Simulation summary

Within r²SCAN+rVV10, Ge₂OF₅ in C2, monoclinic is found to have a magnetic moment of 0.00 μB per formula unit. Within r²SCAN+rVV10, Li₅InSn in R3m, rhombohedral is found to have a magnetic moment of 0.00 μB per formula unit. Within r²SCAN, Heusler FeCo2Sn in Fm-3m is found to have a magnetic moment of 6.0 μB per formula unit. Within PBEsol, Fe3CoPdNi7 in Pmm2 (remark: another spin order may be lower) is found to have a magnetic moment of 15.00 μB per formula unit.